DFT results

compound  symmetry  theory  result
In2AsSb  P4/nmm, no. 129  rMS-RPBEl  volume of the conventional unit cell 212.2 Å³; number of formula units Z 2
HfIrAs  Pnma, no. 62  r²SCAN+rVV10  unit cell volume 193.9 Å³; number of formula units Z 4; volume per atom 16.16 Å³